Crystal	Space group	Functional	Remark	Result
Ba5P4	Cmce	r2SCAN+SOC	The undoped crystal's own electrons and holes change the coefficient by 10 μV/K or more up to 10¹⁸ per cm³ at 900 K, and the second set's often at heavier doping and lower temperature too. Those values hang on the gap, and on giving electrons and holes the same relaxation time. r2SCAN usually makes a gap too narrow. HSE06 gives these bands a gap of 1.52 eV	undoped carriers of each sign (600 K) 6.3e+15 per cm³; undoped carriers of each sign (900 K) 4.9e+17 per cm³
Pt3In7	Im-3m	r2SCAN+SOC	The undoped crystal's own electrons and holes change the coefficient by 10 μV/K or more up to 10²¹ per cm³ at 300 K, up to 10²¹ at 600 K and up to 10²¹ at 900 K, and the second set's often at heavier doping and lower temperature too. Those values, of which some even have their sign reversed, hang on the overlap, and on giving electrons and holes the same relaxation time. HSE06 gives these bands no gap	undoped carriers of each sign (300 K) 2.1e+21 per cm³; undoped carriers of each sign (600 K) 2.1e+21 per cm³; undoped carriers of each sign (900 K) 2.1e+21 per cm³
YbZnPb	P63mc	r2SCAN+SOC	The undoped crystal's own electrons and holes change the coefficient by 10 μV/K or more up to 10²¹ per cm³ at 300 K, up to 10²¹ at 600 K and up to 10²¹ at 900 K, and the second set's often at heavier doping and lower temperature too. Those values, of which some even have their sign reversed, hang on the overlap, and on giving electrons and holes the same relaxation time. r2SCAN can close a real gap	undoped carriers of each sign (300 K) 1.1e+21 per cm³; undoped carriers of each sign (600 K) 1.7e+21 per cm³; undoped carriers of each sign (900 K) 2.3e+21 per cm³
Cd2OSe	I-42d	r2SCAN+SOC	The undoped crystal's own electrons and holes change the coefficient by 10 μV/K or more up to 10¹⁸ per cm³ at 300 K, up to 10¹⁹ at 600 K and up to 10²⁰ at 900 K, and the second set's often at heavier doping and lower temperature too. Those values, of which some even have their sign reversed, hang on the gap, and on giving electrons and holes the same relaxation time. r2SCAN usually makes a gap too narrow. HSE06 gives these bands a gap of 0.81 eV	undoped carriers of each sign (300 K) 2.5e+16 per cm³; undoped carriers of each sign (600 K) 1.2e+18 per cm³; undoped carriers of each sign (900 K) 6e+18 per cm³
Sr2ZnAsN	P21/m	HSE06+SOC	-	undoped carriers of each sign (900 K) 1.2e+16 per cm³
Zr3N4	Pnma	r2SCAN+SOC	-	undoped carriers of each sign (900 K) 4e+16 per cm³
GaRhS3	Pnma	r2SCAN+SOC	-	undoped carriers of each sign (900 K) 1.7e+16 per cm³
SeS2	C2	r2SCAN+SOC	-	undoped carriers of each sign (900 K) 6.8e+15 per cm³
ZnInAsSe	R3m	HSE06+SOC	-	undoped carriers of each sign (600 K) 1.1e+15 per cm³; undoped carriers of each sign (900 K) 4.5e+16 per cm³
PtAsP	P213	HSE06+SOC	-	undoped carriers of each sign (600 K) 1.1e+15 per cm³; undoped carriers of each sign (900 K) 1e+17 per cm³
Rb2AgVS4	Fddd	r2SCAN+SOC	-	undoped carriers of each sign (900 K) 5.7e+16 per cm³
AgMgInSe3	Cm	HSE06+SOC	-	undoped carriers of each sign (900 K) 2.3e+16 per cm³
Rh8Zn5B4	Cmmm	r2SCAN+SOC	The undoped crystal's own electrons and holes change the coefficient by 10 μV/K or more up to 10²¹ per cm³ at 300 K, up to 10²¹ at 600 K and up to 10²¹ at 900 K, and the second set's often at heavier doping and lower temperature too. Those values hang on the overlap, and on giving electrons and holes the same relaxation time. r2SCAN can close a real gap	undoped carriers of each sign (300 K) 5.8e+21 per cm³; undoped carriers of each sign (600 K) 5.8e+21 per cm³; undoped carriers of each sign (900 K) 5.8e+21 per cm³
Ag2GaBSe4	I-4	r2SCAN+SOC	-	undoped carriers of each sign (900 K) 1.6e+16 per cm³